Calculations on Ba2LaTaSe6 (space group R-3) with BLYP yield a volume per atom of 33.1 Å3/atom.

Calculations on TiCa4N4 (space group P-1, No. 2) with r²SCAN yield a pressure dependence ∂ν_i/∂P of the highest-frequency vibration of 7.2 cm-1/GPa, a mode gamma of the highest-energy phonon of 0.95, a lowest mode gamma of vibrations at 50 cm-1 or higher of 0.0 and a bulk modulus of elasticity of 95 GPa.

With r²SCAN, we obtain for Co substituting for Zn in Ti2ZnN (space group P63/mmc) (1 in 8) a DOS near E_F (about ±0.4 eV) of 0.543 states/eV per atom, a spin polarisation near the Fermi level of -2.27 %, a net magnetic moment of the simulation cell (spin only) of 1.162 μB and a highest spin moment of any atom of 1.913 μB.

Calculations on NaSe2F2 (space group C2/m, No. 12) with HSE06 yield a DOS near E_F (about ±0.2 eV) of 0.061 states/eV per atom, a shear modulus (VRH average) of 12.31 GPa, a Hill-averaged Young's modulus of 29.81 GPa, a Hill-averaged Poisson ratio of 0.210, a polycrystalline longitudinal elastic wave velocity v_l of 2.995 km s⁻¹ and a polycrystalline transverse sound velocity of 1.814 km s⁻¹.

Calculations on VTi3C4 (space group Cmmm, No. 65) with MACE-MPA-0 (machine-learned potential) (remark: without LO-TO splitting) yield a highest Γ-point phonon frequency of 731 cm⁻¹.

Calculations on a Sn-on-Bi substitution in VMgBiO5 (space group P21/c, No. 14) with r2SCAN with HSE06 band edges (remark: further charges may be stable) yield a free-to-bound emission linewidth at 300 K (hole capture in charge state -1) of 0.62 eV.

Calculations on the C vacancy in C14H8Cu2N6O (space group C2/c, No. 15) (8f site, fractional coordinates 0.05, 0.29, 0.44) with r2SCAN+rVV10 with HSE06 band edges (remark: further charges may be stable) yield a N_unpaired (q = 0) of 0.00 and a N_unpaired (q = -1) of 1.

Calculations on GaZn (space group Cmcm, No. 63) with r²SCAN yield a shear elastic modulus of 25.9 GPa, an E-modulus of 69.5 GPa, a Poisson coefficient of 0.34, a volumetric mass density of 7.01 g/cc, a bulk modulus (K) of 72.6 GPa and an elastic anisotropy (universal index) of 1.9.

With r²SCAN, we obtain for a (02-21) slab of Al2HfGe2 (space group P-3m1, No. 164) a surface energy per unit area of 0.85 J m⁻².

With r²SCAN, we obtain for Zn6Ag5Y3 (space group Immm, No. 71) an absorptive part of the interband relative permittivity at 3 eV of 6.9 and an absorptive part of the interband relative permittivity at 5 eV of 7.4.

Calculations on SnCo6TeSe (space group I4mm, No. 107) (FM state) with PBEsol (remark: doubtful) yield a magnetic moment per atom of 0.41 μ_B/atom.

With HSE12s, we obtain for a (010) slab of Bi3AsSe3 (space group P21/m, No. 11) (4.2 Å slab) a surface electron affinity (EA) of 4.27 eV.